{"compound": "Ac1 Pb1 Pt2", "space_group": "Pmma", "method": "DFT (r2SCAN)", "density of states at the Fermi level [per eV per atom]": 0.35}
{"compound": "Ca1 Co1 Ge3", "space_group": "I4mm", "method": "DFT (r2SCAN)", "density of states at the Fermi level [per eV per atom]": 0.36}